Computed values

Mg3MnAu4 (P4/mmm) was studied in r²SCAN, where its density of states at the Fermi level with spin-orbit coupling equals 0.31 per eV per atom.

Within r²SCAN, the Cu3Si(0001) surface (P63/mmc) (4.1 Å thin film) is found to have a surface energy γ of 1.26 J/m^2.

Within r²SCAN, BaPd2As2 (P4/nmm) is found to have a 4p-projected electron count per As site in the occupied bands of 3.8 and an arsenic 4p band centre (filled states only, Fermi level at zero) of -3.24 eV.

Within r2SCAN with spin–orbit coupling, WSb2O6 (P-1) is found to have an intrinsic conductivity per unit relaxation time (σ/τ) at T = 900 K of 0.00016 ×10¹⁸ per Ω m s.

BaCuGaSi2 (I-4m2) was studied in PET-OMat-S (machine-learned potential), where its arithmetic mean of the Voigt and Reuss shear moduli equals 35.13 GPa, its aggregate Young's modulus Y (VRH) equals 89.87 GPa, its C11 equals 101.3 GPa, its C12 equals 50.27 GPa, its C13 equals 48.96 GPa and its C33 equals 111.9 GPa.

Within r2SCAN+rVV10 shifted to the HSE06 gap, Bi2Sn3S8 (C2/m) is found to have a static index of refraction (electronic only) of 3.21, an optical dielectric constant of 10.3, a refractive index at 589 nm of 3.50, a double refraction at long wavelengths of 0.598, a birefringence at a wavelength of 589 nm of 0.502 and a direct optical absorption onset E_onset at 1 μm⁻¹ of 1.06 eV.

Neutral As_Ga (next to 4 As) in InGa5P3As3 (Pmm2) (cell size N_atoms = 24) was studied in r²SCAN, where its average displacement of first-nearest-neighbor atoms away from the defect site equals 0.138 Å and its maximum host-atom displacement equals 0.161 Å.

Within LDA, BaZn (Cmcm) (remark: doubtful: it includes the strain energy of another functional's geometry) is found to have an energy per atom referenced to the CsCl-type structure of -30.20 meV/atom.

Within HSE06, NbMoCdC (P-3m1) is found to have a DOS near EF (about ±0.2 eV) of 0.441 states/eV per atom.

Ag6BrCl5 (P3m1) was studied in r2SCAN+rVV10, where its E_above_hull equals 81 meV/atom, its atomisation energy per atom equals 2.81 eV per atom and its ρ equals 5.05 g/cm3.

NbMn2Pd8 (C2/m) was studied in r²SCAN, where its avg. Bader vol. (Nb) equals 12.7 Å^3, its avg. Bader vol. (Mn) equals 11.3 Å^3 and its avg. Bader vol. (Pd) equals 16.3 Å^3.

Within r²SCAN, Cu2GaAlSe4 (I-4) (at 300 K) is found to have a κph of 6.7 W/mK, a phonon thermal conductivity of the isotopically pure crystal of 6.8 W/mK, a phonon thermal conductivity for a grain size of 100 nm of 2.6 W/mK, a lattice contribution to the thermal diffusivity of 3.8 mm²/s, a volumetric heat capacity at constant volume of 1.78 MJ/(m³ K) and an anharmonic phonon line width in % of frequency (heat-capacity-weighted average) of 1.7.

Within Boltzmann equation in PET-MAD, on a structure that the potential relaxed and DFT didn't, with Cu's mass set to 16, CuScO2 (R-3m) (temperature: 300, mass of: Cu, mass: 16.0) is found to have an average lattice thermal conductivity at 300 K from the Boltzmann transport equation (machine-learned potential, mass of one element changed) of 27.23 W/mK, a κL along the highest-κL direction with one element's mass modified (BTE, MLIP, 300 K) of 34.58 W/mK, a lowest directional κL at 300 K from the phonon Boltzmann transport equation using a machine-learning interatomic potential, with one element's mass modified of 23.55 W/mK, a ratio of κph along the most conductive direction to that along the least conductive at 300 K with one element assigned a different mass (Boltzmann transport, ML force field) of 1.47, a mean lattice thermal conductivity κl at 300 K from Boltzmann transport using an ML potential, with all elements monoisotopic and one assigned a different mass of 27.35 W/mK and a MLIP-BTE average phonon linewidth normalized by frequency at 300 K with mass substitution on one element of 1.18 %.

Ag2Se (Fm-3m) was studied in r²SCAN, where its wavelength of the dip in reflectivity equals 420 nm and its R at the reflectance dip equals 23 %.

HfBi4 (P4/mcc) was studied in r2SCAN+rVV10, where its reflectivity for light of wavelength 450 nm equals 57 %, its reflectivity for light of wavelength 550 nm equals 58 %, its reflectivity for light of wavelength 633 nm equals 61 % and its reflectivity for light of wavelength 650 nm equals 62 %.

Within HSE06, P_W in a-WO3 (remark: this method failed its lab check; a learned potential made the glass; the carrier often lies away from the defect) is found to have a std. dev. of the -1/-2 charge transition level (above VBM, over sites) of 0.21 eV.

NaUBrCl4 (C2/m) was studied in r2SCAN+U, where its E_above_hull equals 40 meV/atom and its ρ equals 3.16 g/cm3.

Cs2RaI4 (C2/m) was studied in r2SCAN+rVV10, where its 5p-projected electron count per Cs site in the occupied bands equals 6.0, its occupied Cs 5p band center relative to the valence band maximum equals -7.42 eV, its 5p-projected electron count per I site in the occupied bands equals 5.8 and its occupied I 5p band center relative to the valence band maximum equals -0.94 eV.

Within r2SCAN+rVV10, neutral V_Cd (site 4 of 4) in Cd4HgZnTe6 (Cm) (36-site supercell, all Δμ = 0 relative to the elemental phases) (remark: doubtful: it includes the strain energy of another functional's geometry) is found to have a formation enthalpy of 2.73 eV.

LaY2Au6 (Immm) was studied in r²SCAN, where its ε2 at 3 eV excluding the intraband (Drude) term equals 9.3 and its ε2 at 5 eV excluding the intraband (Drude) term equals 7.0.

Within r²SCAN, RbNaMg2Sb2 (P4mm) is found to have an average volume per atom of 32.1 Å^3/atom.

Fe_Mg in Mg2HgZnSe4 (I-42m) (in the growth environment that most promotes this defect) was studied in r2SCAN+rVV10 with HSE06 band edges, where its formation energy (charge +1, Fermi level at VBM) equals -0.78 eV, its formation energy (charge 0, Fermi level at VBM) equals 0.28 eV and its formation energy (charge -1, Fermi level at VBM) equals 2.76 eV.

Within r²SCAN, WC-type MoN (P-6m2) (remark: without LO-TO splitting) is found to have a highest Γ-point phonon frequency of 503 1/cm.

Within r²SCAN, Ti3Cr3Si5 (C2/m) is found to have a total magnetic moment per atom of 0.00 μB per atom.

Zn3Al (C2/m) (under biaxial strain of +2% in the (010) plane, other dimensions fixed) was studied in HISS (remark: doubtful), where its energy difference ΔE with respect to the unstrained lattice equals 6.824 meV/atom.

La3PN (P21/m) was studied in r2SCAN+rVV10, where its bulk modulus K equals 40 GPa.

LaCu4Al6 (P-6m2) was studied in r²SCAN, where its La 5d PDOS at EF (states/eV/La atom) equals 0.36, its La 4f PDOS at EF (states/eV/La atom) equals 0.14, its Cu 3d PDOS at EF (states/eV/Cu atom) equals 0.064 and its Al 3p PDOS at EF (states/eV/Al atom) equals 0.20.

TiTa14Nb (Cmmm) was studied in r²SCAN, where its E_f equals 0.01 eV per atom.

MnInO(AsO4) (P-1) was studied in r2SCAN+U+rVV10, where its ρ equals 5.36 g/cm3.

Cd3Zn3SeTe5 (P2/m) (at 3 gigapascals) was studied in HSE06, where its DOS near EF (about ±0.4 eV) equals 0.229 states/eV per atom.

Within r²SCAN, Y4B (Cmcm) is found to have an E_f of -0.17 eV per atom.

Within r²SCAN, TlCuPO4 (C2/c) (temp. 300 K) is found to have an a-axis lattice thermal conductivity of a single 100 nm grain of 0.93 W/mK, a lattice thermal conductivity along the b axis within a single 100 nm grain of 1.4 W/mK and a c-axis lattice thermal conductivity of a single 100 nm grain of 0.60 W/mK.